Calculated properties

C54 titanium digermanide (Fddd); PET-MAD-S 1.6 (machine-learned potential); conventional cell volume (Z = 8): 382.4 Å³
orthorhombic Zn2Mg3O5 (Immm); PBEsol; conventional cell volume: 190.2 Å³; number of atoms in the cell: 20
AlNb2C MAX phase; PET-OMat-S (machine-learned potential); conventional cell volume (Z = 2): 118.6 Å³; volume per atom: 14.82 Å³
CdPb3TeSSe2 (Amm2); LDA; conventional cell volume (Z = 2): 439.6 Å³
hexagonal hafnium diboride; PBE; conventional cell volume: 29.92 Å³; number of atoms in the cell: 3
hexagonal Au2AgCa3P3 (P63/mmc); r2SCAN; conventional cell volume (18 atoms): 374.6 Å³; volume per atom: 20.81 Å³
orthorhombic CuNb9 (Cmmm); r2SCAN; conventional cell volume (Z = 2): 348.0 Å³
Sr2Au2InAg (P1); PET-OMAD-S (machine-learned potential); conventional cell volume: 149.7 Å³; number of atoms in the cell: 6
tetragonal TiPbBa2O6 (P4mm); r2SCAN; conventional cell volume: 144.3 Å³; number of atoms in the cell: 10; volume per atom: 14.43 Å³
orthorhombic Ti2GdNaO6 (Pmn21); r2SCAN+U; conventional cell volume: 222.8 Å³; number of formula units Z: 2
gupeiite (triiron silicide); r2SCAN+rVV10; conventional cell volume: 175.9 Å³; number of atoms in the cell: 16
cubic InZnSc (F-43m); SevenNet-l3i5 (machine-learned potential); conventional cell volume (Z = 4): 263.9 Å³
NiGeTeO6 (P-31c); r2SCAN+U+rVV10; conventional cell volume: 188.5 Å³; number of atoms in the cell: 18
triclinic niobium pentaiodide (P-1); SCAN; conventional cell volume (Z = 2): 490.9 Å³
orthorhombic CrMo3WC5 (Amm2); PBEsol; conventional cell volume (Z = 2): 196.4 Å³; volume per atom: 9.820 Å³
hexagonal AlTi4GeC2 (P-6m2); PBEsol; conventional cell volume: 106.4 Å³; number of atoms in the cell: 8